[r2SCAN+rVV10] GdScS2I2 (space group Pmm2): magnetic moment per formula unit = 0.00 μB
[LDA] Fe3AlSi (space group No. 221) (remark: another spin order may be lower): magnetic moment per formula unit = 3.99 μB
[r2SCAN+U+rVV10] C12H18MnO14S2 (space group No. 2): magnetic moment per formula unit = 5.00 μB
[r²SCAN] BiFeO4 (space group No. 13): magnetic moment per formula unit = 0.00 μB
[r²SCAN] Cs2PtI4Cl2 (space group No. 12): magnetic moment per formula unit = 0.00 μB
[r2SCAN+rVV10] Sr2MnTiO6 (space group No. 225): magnetic moment per formula unit = 0.00 μB
[r2SCANh] post-perovskite calcium iridate (remark: in its own antiferromagnetic order): magnetic moment per formula unit = 0.00 μB
[r²SCAN] Li2CaPaS4 (space group I-4m2): magnetic moment per formula unit = 1.00 μB